Simulation summary

LaZn2Al2 (I4/mmm) | r2SCAN, harmonic | ratio of the lowest phonon gap's upper edge to its lower (1 if there is no gap) by r2SCAN 1.04 | zero-point energy by r2SCAN 32.3 meV per atom | vibrational entropy at 298 K by r2SCAN 162.5 J/(mol K)
O5SiZn3 (P21) | r2SCAN, harmonic | ratio of the lowest phonon gap's upper edge to its lower (1 if there is no gap) by r2SCAN 1.12 | zero-point energy by r2SCAN 74.7 meV per atom | vibrational entropy at 298 K by r2SCAN 171.9 J/(mol K)
AgBaO2 (P4/mmm) | r2SCAN, harmonic | ratio of the lowest phonon gap's upper edge to its lower (1 if there is no gap) by r2SCAN 1 | zero-point energy by r2SCAN 37.9 meV per atom | vibrational entropy at 298 K by r2SCAN 123.2 J/(mol K)
CaBAsO5 (P31) | r2SCAN, harmonic | ratio of the lowest phonon gap's upper edge to its lower (1 if there is no gap) by r2SCAN 1.03 | zero-point energy by r2SCAN 89.9 meV per atom | vibrational entropy at 298 K by r2SCAN 131.2 J/(mol K)